Simulation summary

Crystal	Symmetry	System	Theory	Geometric slab thickness excluding atomic radii [Å]	Shortest nearest-neighbor distance [Å]
AgHS	Ama2	(110) surface, 6.5 Å film	r2SCAN meta-GGA	5.739	1.344